At the MACE-MPA-0 (machine-learned potential) level, C1 Ir1 (P6₃/mmc, hexagonal) shows a conventional cell volume of 40.08 Å³ and a number of atoms in the cell of 4.